formula & space group & case & theory & remark & optical constant n at 193 nm \\
\hline
Mg2Y3 & #123 & external pressure of 1.5 GPa & revTPSS & doubtful & 0.918 \\